[MS-PBEl] ReKF6 in R-3m: magnetic moment = 0.25 μB/atom
[r2SCAN meta-GGA] VCo2Si in P4/mmm: magnetic moment = 0.00 μB/atom
[r2SCAN+D3(BJ)] 1T-VSe2 in P-3m1, +4.5% shear strain between [1-100] and [11-20]: magnetic moment = 0.36 μB/atom
[r2SCAN meta-GGA] Mn6CaP4 in P-6m2: magnetic moment = 0.04 μB/atom
[PBEsol+SOC] TiNbCo4 in F-43m, 1 + 1 superlattice: magnetic moment = 0.23 μB/atom
[r2SCAN meta-GGA] Fe5MnB3 in C2/m: magnetic moment = 1.59 μB/atom
[r2SCAN+U] TlHgUBr6 in P-31c: magnetic moment = 0.00 μB/atom
[r2SCAN+rVV10] NpSc2Cs3Se6 in C2/m: magnetic moment = 0.00 μB/atom
[r2SCAN meta-GGA] Cu2SrO3 in Cmmm: magnetic moment = 0.00 μB/atom
[r2SCAN+rVV10] Bi2AgSbO6 in P21/c: magnetic moment = 0.00 μB/atom
[PBEsol+SOC] RuLaBa2O6 in P-1 (remark: not the ground state): magnetic moment = 0.30 μB/atom
[DFT-LDA] VW3S6Se2 in P3m1: magnetic moment = 0.04 μB/atom
[r2SCAN+rVV10] AlSb in Pbam: magnetic moment = 0.00 μB/atom
[r2SCAN meta-GGA] AgCe3SiS7 in P63: magnetic moment = 0.00 μB/atom
[r2SCAN meta-GGA] HgMo7Si14N28 in P-6: magnetic moment = 0.00 μB/atom
[r2SCAN meta-GGA] W3O5 in Pnnm: magnetic moment = 0.00 μB/atom
[r2SCAN meta-GGA] HfGa7In9Cu18EuO36 in P3m1 (remark: the magnetic order is undecided): magnetic moment = 0.09 μB/atom
[r2SCAN meta-GGA] C14 Laves phase Fe2Nb in P63/mmc: magnetic moment = 1.48 μB/atom
[r2SCAN+rVV10] AuSr12Tl11Br24Cl12 in Imm2: magnetic moment = 0.00 μB/atom
[GGA-PBEsol] Bi4Ge5BO17F in P1: magnetic moment = 0.00 μB/atom
[r2SCAN+U+rVV10] CrRbSbCl6 in C2: magnetic moment = 0.00 μB/atom
[r2SCAN+rVV10] RbCeP2S6 in P21/c: magnetic moment = 0.10 μB/atom
[HSE06+D3] TiNdTe3 in Cmcm (remark: 4f moments left out; the magnetic order is undecided): magnetic moment = 0.00 μB/atom
[r2SCAN meta-GGA] ZnPd3Mn2 in P2/m: magnetic moment = 0.00 μB/atom
[r2SCAN meta-GGA] Pt6RhV in P4/mmm: magnetic moment = 0.00 μB/atom
[r2SCAN+rVV10] La2WO7 in Pbca: magnetic moment = 0.00 μB/atom
[r2SCAN meta-GGA] Nb2La5O12 in C2/m: magnetic moment = 0.00 μB/atom
[r2SCAN meta-GGA] RuU2C2 in I4/mmm: magnetic moment = 0.00 μB/atom
[r2SCAN meta-GGA] SnSi5 in I-4m2: magnetic moment = 0.00 μB/atom
[r2SCAN meta-GGA] Pu3YNa4S8 in R-3m: magnetic moment = 0.94 μB/atom
[r2SCAN+U] InCrSbO6 in P42nm: magnetic moment = 0.22 μB/atom
[r2SCAN+rVV10] Ga2TeF4 in C2/c: magnetic moment = 0.00 μB/atom